Simulation summary

According to r2SCAN, Ti4Ni4Ge7 (I4/mmm) has an absorptive part of the interband relative permittivity at 0.5 eV of 62, an absorptive part of the interband relative permittivity at 0.75 eV of 47, an absorptive part of the interband relative permittivity at 1 eV of 40, an absorptive part of the interband relative permittivity at 1.25 eV of 29, an absorptive part of the interband relative permittivity at 1.5 eV of 24 and an absorptive part of the interband relative permittivity at 2 eV of 17.

According to r2SCAN, HfAg (P4/nmm) has an absorptive part of the interband relative permittivity at 3 eV of 22 and an absorptive part of the interband relative permittivity at 5 eV of 5.4.

According to r2SCAN, tetragonal YNi2Ge2 (P4/nmm) has an absorptive part of the interband relative permittivity at 3 eV of 8.9 and an absorptive part of the interband relative permittivity at 5 eV of 9.9.

At the r2SCAN level, tetragonal Sc5CoRu4 (P4/mmm) shows an absorptive part of the interband relative permittivity at 0.5 eV of 47, an absorptive part of the interband relative permittivity at 0.75 eV of 37, an absorptive part of the interband relative permittivity at 1 eV of 19, an absorptive part of the interband relative permittivity at 1.25 eV of 11, an absorptive part of the interband relative permittivity at 1.5 eV of 8.6 and an absorptive part of the interband relative permittivity at 2 eV of 9.2.

At the r2SCAN level, orthorhombic Mg5Pt6Zn (Cmmm) shows an absorptive part of the interband relative permittivity at 3 eV of 11 and an absorptive part of the interband relative permittivity at 5 eV of 5.1.

According to r2SCAN, monoclinic Ca2Mg3Au2In (Cm) has an absorptive part of the interband relative permittivity at 3 eV of 8.2 and an absorptive part of the interband relative permittivity at 5 eV of 3.2.

According to r2SCAN, Heusler YCu2In (Fm-3m) has an absorptive part of the interband relative permittivity at 0.5 eV of 16, an absorptive part of the interband relative permittivity at 0.75 eV of 17, an absorptive part of the interband relative permittivity at 1 eV of 26, an absorptive part of the interband relative permittivity at 1.25 eV of 23, an absorptive part of the interband relative permittivity at 1.5 eV of 19 and an absorptive part of the interband relative permittivity at 2 eV of 18.

According to r2SCAN+rVV10, monoclinic HgIBr3 (C2/m) has an absorptive part of the interband relative permittivity at 0.5 eV of 2.6, an absorptive part of the interband relative permittivity at 0.75 eV of 0.32, an absorptive part of the interband relative permittivity at 1 eV of 0.08, an absorptive part of the interband relative permittivity at 1.25 eV of 0.12, an absorptive part of the interband relative permittivity at 1.5 eV of 0.19 and an absorptive part of the interband relative permittivity at 2 eV of 0.79.

According to r2SCAN, orthorhombic W3Mo3B4 (Amm2) has an absorptive part of the interband relative permittivity at 0.5 eV of 116, an absorptive part of the interband relative permittivity at 0.75 eV of 74, an absorptive part of the interband relative permittivity at 1 eV of 42, an absorptive part of the interband relative permittivity at 1.25 eV of 40, an absorptive part of the interband relative permittivity at 1.5 eV of 41 and an absorptive part of the interband relative permittivity at 2 eV of 22.

According to r2SCAN, orthorhombic SrCoPdAl5 (Imm2) has an absorptive part of the interband relative permittivity at 3 eV of 13 and an absorptive part of the interband relative permittivity at 5 eV of 6.5.

According to r2SCAN, cubic PtCuZnGa (F-43m) has an absorptive part of the interband relative permittivity at 0.5 eV of 51, an absorptive part of the interband relative permittivity at 0.75 eV of 18, an absorptive part of the interband relative permittivity at 1 eV of 6.9, an absorptive part of the interband relative permittivity at 1.25 eV of 3.8, an absorptive part of the interband relative permittivity at 1.5 eV of 2.7 and an absorptive part of the interband relative permittivity at 2 eV of 1.4.

According to r2SCAN, monoclinic AgAuSe2 (C2/m) has an absorptive part of the interband relative permittivity at 3 eV of 6.4 and an absorptive part of the interband relative permittivity at 5 eV of 9.9.

According to r2SCAN, NbIr3Ga2 (P4/mmm) has an absorptive part of the interband relative permittivity at 3 eV of 16 and an absorptive part of the interband relative permittivity at 5 eV of 11.

At the r2SCAN level, orthorhombic Sc2MgIn5 (Pbam) shows an absorptive part of the interband relative permittivity at 0.5 eV of 29, an absorptive part of the interband relative permittivity at 0.75 eV of 23, an absorptive part of the interband relative permittivity at 1 eV of 27, an absorptive part of the interband relative permittivity at 1.25 eV of 42, an absorptive part of the interband relative permittivity at 1.5 eV of 46 and an absorptive part of the interband relative permittivity at 2 eV of 31.

According to r2SCAN, CaCuAu3 (I4mm) has an absorptive part of the interband relative permittivity at 0.5 eV of 74, an absorptive part of the interband relative permittivity at 0.75 eV of 47, an absorptive part of the interband relative permittivity at 1 eV of 35, an absorptive part of the interband relative permittivity at 1.25 eV of 24, an absorptive part of the interband relative permittivity at 1.5 eV of 15 and an absorptive part of the interband relative permittivity at 2 eV of 12.

At the r2SCAN level, tetragonal YRuRhGe2 (I-4m2) shows an absorptive part of the interband relative permittivity at 3 eV of 9.8 and an absorptive part of the interband relative permittivity at 5 eV of 8.2.